r²SCAN predicts that cubic Ag1 Ru1 Y4 [F-43m] has a nearest neighbours (Y–Ru) of 2.75 Å, a nearest neighbours (Ag–Ag) of 3.08 Å and a nearest neighbours (Y–Ag) of 3.25 Å.
optPBE-vdW predicts that a neutral As vacancy (V_As) (site 4 of 4) in monoclinic Al1 As2 Ga2 Sb1 [Pm] (24 atoms/cell) has a theoretical gap between filled and empty levels of 0.000 eV.
r²SCAN predicts that tetragonal ordered Hf0.5Zr0.5Pt3 [P4/mmm] has a states at Fermi level with spin-orbit coupling of 0.06 per eV per atom and a cohesive energy with spin-orbit coupling of 6.41 eV/atom.
SG4 predicts that trigonal C1 Ge4 Si1 [P3m1] has a theoretical band gap of 0.0 eV.
HSE gives a P atom occupying an O site (P_O) in amorphous Ge–O (33.3 at.% Ge and 66.7 at.% O) (mean across sites) (remark: this method missed its lab check; a learned potential made the glass; often inside a band) a vertical level above valence band (charge 0 to -1) of 5.24 eV and a vertical level below conduction band (charge 0 to -1) of -0.03 eV.
r²SCAN predicts that monoclinic Mn8 Nb3 Ti1 [Cm] has an elastic constant (C11) of 219 GPa, an elastic constant (C12) of 26.1 GPa, an elastic constant (C13) of 52.3 GPa, an elastic constant (C22) of 229 GPa, an elastic constant (C23) of 20.2 GPa and an elastic constant (C33) of 221 GPa.
r2SCAN with HSE06 band edges gives a N atom occupying a Sn lattice site (N_Sn) in antiperovskite Ca3SnO a unpaired electrons (charge +1) of 0.00 and a unpaired electrons (charge 0) of 1.
r²SCAN gives the hexagonal Al1 N1 O4(12-30) surface [P6_3/m] a surface energy of 0.4 J/m².
r2SCAN+rVV10 gives Re(0001)/Lu2Sn2O7(110) a shortest distance across of 2.07 Å and an interface dipole of 1.34 eV.
HSE06 + spin-orbit coupling gives the Al0.125Ga0.875Sb–Al0.1875Ga0.8125Sb heterointerface, coherently strained to (001)-oriented GaSb an electron barrier from the first layer into the second of 0.0593 eV, a hole barrier from the first layer into the second of 0.0243 eV, a theoretical first layer's gap of 0.716 eV and a theoretical second layer's gap of 0.800 eV.
r²SCAN predicts that hexagonal B1 Ca1 Mg1 Ni3 [P6/mmm] has a reflectance (450 nm) of 49 %, a reflectance (550 nm) of 56 %, a reflectance (633 nm) of 58 % and a reflectance (650 nm) of 58 %.
r²SCAN gives monoclinic Cu2 Ga4 Sc3 [C2/m] a volume of 17 Å³ per atom.
r²SCAN gives tetragonal lanthanum vanadate [P4/nbm] (at T = 600 K) a frequency below which heat is carried (50%) of 80 cm-1 and a frequency below which heat is carried (90%) of 401 cm-1.
r²SCAN predicts that monoclinic Ca2 Ir1 O6 Ru1 [C2/m] has a theoretical least direct gap of 0.27 eV.
r2SCAN + spin-orbit coupling predicts that electrons in Cd2TeSe [I-42d] has a Seebeck coefficient at 600 K (doping 1e+18 per cm³) of -286 μV/K and a Seebeck coefficient at 600 K (doping 1e+19 per cm³) of -120 μV/K.
r2SCAN+rVV10 predicts that SrNb2O6(101)/MgF2(101) has a work of separation of 0.87 J/m², a shortest distance across of 2.01 Å and an interface dipole of -0.27 eV.
r²SCAN gives rhombohedral K1 O12 Sb3 Zn4 [R3] a Fröhlich coupling α of the electrons of 1.35, a binding of the electrons' large polaron of 84.2 meV, a mass of the electrons' large polaron of 0.367 mₑ, a Fröhlich coupling α of the holes of 7.99, a mean energy of the longitudinal polar phonons of 61 meV and an electronic permittivity behind the polarons of 3.75.
r²SCAN gives monoclinic As3 S4 Y8 [C2/m] a shear modulus of 54 GPa and a Young's modulus of 133 GPa.
r²SCAN predicts that the trigonal B1 Hf4 In2 N1(10-10) surface [P-3m1] (film 8.6 angstroms in thickness) has a work function of 3.9 eV.
r²SCAN gives tetragonal B1 Cu1 In1 Ir2 [P4/mmm] a mean Bader charge (Ir) of -0.59 e, a mean Bader charge (Cu) of 0.32 e, a mean Bader charge (In) of 0.95 e and a mean Bader charge (B) of -0.08 e.
r²SCAN gives CaTiIr2 [P4/mmm] an electrons per atom (filled shells, Ti 3d) of 2.8, a band centre from the Fermi level (filled shells, Ti 3d) of -3.09 eV, an electrons per atom (filled shells, Ir 5d) of 8.2 and a band centre from the Fermi level (filled shells, Ir 5d) of -2.75 eV.
r²SCAN predicts that tetragonal Ca1 Li2 Pu1 S4 [I-4m2] has an energy above hull of 30 meV/atom, a cohesive energy of 4.38 eV/atom, a density of 4.23 g/cm³ and a formation energy with spin-orbit coupling of -1.852 eV/atom.
r²SCAN predicts that trigonal La1 Pt2 Sc1 Zn2 [P-3m1] has a field gradient Vzz (La) of -6.96 ×10²¹ V/m², a field gradient's asymmetry (La) of 0.00, a quadrupole coupling size (La) of 34.7 MHz, a highest NQR line (La) of 7.43 MHz, a field gradient Vzz (Sc) of 1.59 ×10²¹ V/m² and a field gradient's asymmetry (Sc) of 0.00.
r2SCAN+rVV10 predicts that triclinic C12H8CuIN4 [P-1] has an electrons per atom (filled shells, Cu 3d) of 9.8, a band centre from the valence band top (filled shells, Cu 3d) of -1.06 eV, an electrons per atom (filled shells, C 2p) of 2.4, a band centre from the valence band top (filled shells, C 2p) of -6.42 eV, an electrons per atom (filled shells, N 2p) of 3.4 and a band centre from the valence band top (filled shells, N 2p) of -5.36 eV.